At the r2SCAN+SOC level, Bi2MgTe4 in R-3m (remark: The undoped crystal's own electrons and holes change the coefficient by 10 μV/K or more up to 10¹⁹ per cm³ at 600 K and up to 10²⁰ at 900 K, and the second set's often at heavier doping and lower temperature too. Those values, of which some even have their sign reversed, hang on the gap, and on giving electrons and holes the same relaxation time. r2SCAN usually makes a gap too narrow. HSE06 gives these bands a gap of 0.32 eV) shows a undoped carriers of each sign (300 K) of 5.3e+16 per cm³, a undoped carriers of each sign (600 K) of 2.2e+18 per cm³ and a undoped carriers of each sign (900 K) of 1.1e+19 per cm³. At the HSE06+SOC level, cubic Po1 Yb1 in Fm-3m shows a undoped carriers of each sign (900 K) of 3.2e+18 per cm³. According to HSE06+SOC, rhombohedral In1 Te1 in R3m has a undoped carriers of each sign (600 K) of 3.3e+15 per cm³ and a undoped carriers of each sign (900 K) of 1.3e+17 per cm³. According to r2SCAN+SOC, orthorhombic As1 Ru1 Sb1 in Pmn21 (remark: The undoped crystal's own electrons and holes change the coefficient by 10 μV/K or more up to 10¹⁹ per cm³ at 600 K and up to 10²⁰ at 900 K, and the second set's often at heavier doping and lower temperature too. Those values hang on the gap, and on giving electrons and holes the same relaxation time. r2SCAN usually makes a gap too narrow. HSE06 gives these bands a gap of 0.72 eV) has a undoped carriers of each sign (300 K) of 2.5e+16 per cm³, a undoped carriers of each sign (600 K) of 3.9e+18 per cm³ and a undoped carriers of each sign (900 K) of 3.1e+19 per cm³.